Simulation summary

* MgCu2P2O8 in P1, As substituting for P (site 2 of 2), 1 in 8: PBEsol cell spin magnetic moment 0.000 μB, maximum local spin moment 0.601 μB
* Bi3O4Br in No. 123, Pb-for-Bi substitution (8-fold site), 1 in 12: MS1 cell spin magnetic moment 1 μB, maximum local spin moment 0.303 μB
* SiO2 (silicon(IV) oxide) in No. 182, Ir-for-Si substitution, 1 in 12: LAK cell spin magnetic moment 1 μB, maximum local spin moment 0.635 μB
* TiSe2O6 in No. 146, Bi-for-Ti substitution, 1 in 4: r2SCAN+D3(BJ) cell spin magnetic moment 1 μB, maximum local spin moment 0.116 μB
* monoclinic Ba2BiTaO6, Cr-for-Bi substitution, 1 in 4: optPBE-vdW cell spin magnetic moment 2.999 μB, maximum local spin moment 2.732 μB
* HfSnS2Se2 in No. 156, Ta-for-Sn substitution (next to 6 Se), 1 in 8: SOGGA11 (remark: doubtful: the moment doesn't fit the electron count, so bands are partly filled on this k-mesh) cell spin magnetic moment 0.556 μB, maximum local spin moment 0.174 μB
* RbAg3CdC6N6 in P312, neutral C vacancy, 34-atom cell: PBEsol cell spin magnetic moment 2 μB, maximum local spin moment 1.404 μB
* Ga4Te2SeS, neutral Ga vacancy (site 7 of 8) in a sheet, 32-atom cell: PBEsol (remark: doubtful) cell spin magnetic moment 0.331 μB, maximum local spin moment 0.049 μB
* breathing pyrochlore CuGaCr4S8, neutral Cu-on-Cr antisite defect, 28-atom cell: r2SCAN (remark: not the ground state) cell spin magnetic moment 19.04 μB, maximum local spin moment 2.875 μB